| compound | space group | functional | result |
|---|---|---|---|
| RbNpVCl$_{6}$ (rubidium neptunium vanadium chloride) | P$\bar{3}$1c | r²SCAN+U+rVV10 | Np spin moment magnitude (with SOC) 3.55 Bohr magnetons; V spin moment magnitude (with SOC) 2.49 Bohr magnetons |
| InAlAs (68.75% In)–InAs heterointerface, (001) orientation, at the in-plane lattice constant of InP | - | HSE06 with spin–orbit coupling | conduction-band edge of the second layer above that of the first layer -0.439 eV; valence-band edge of the first layer above that of the second layer -0.245 eV; calculated band gap of the first layer 1.00 eV; calculated band gap of the second layer 0.319 eV |